First-principles data

Task: estimate the HISS result for Cu10Hg4AlGa (Cmmm).
Answer: cell volume (32 atoms) 461.6 Å³ and volume per atom 14.42 Å³

Task: estimate the PBE result for B3 AlAs.
Answer: unit cell volume (Z = 4) 188.5 Å³ and volume per atom 23.56 Å³

Task: estimate the r2SCAN result for Ba3Al12S20 (P21).
Answer: unit cell volume (Z = 2) 1627 Å³

Task: estimate the PET-OMat-S+D3(BJ) (machine-learned potential) result for half-Heusler LiMgP (F-43m).
Answer: unit-cell volume (Z = 4) 205.4 Å³

Task: estimate the PET-MAD-S 1.6 (machine-learned potential) result for TeSe (Cmcm).
Answer: unit cell volume (Z = 4) 218.1 Å³

Task: estimate the PBEsol result for cubic V3Si.
Answer: conventional cell volume (Z = 2) 100.5 Å³

Task: estimate the rVV10 result for Zr2I2BrCl (P1).
Answer: unit-cell volume 355.9 Å³ and number of formula units Z 2

Q: What does r2SCAN give for Li2O (Fm-3m)?
A: The volume of the unit cell (Z = 4) is 95.32 Å³.

Q: What does r2SCAN give for Sc3Au2Al7 (R-3m)?
A: The cell volume (hexagonal axes, 36 atoms) is 639.0 Å³ and the volume per atom is 17.75 Å³.

Task: estimate the r²SCAN+rVV10 result for RbPtSb (P21/c).
Answer: unit-cell volume 367.1 Å³ and number of formula units Z 4

Task: estimate the HSE06 result for CaY2Ru (P4/mmm).
Answer: cell volume (4 atoms) 114.3 Å³ and volume per atom 28.57 Å³

Task: estimate the r²SCAN+D3(BJ) result for ReSeTe (P-1).
Answer: volume of the conventional unit cell (Z = 4) 281.6 Å³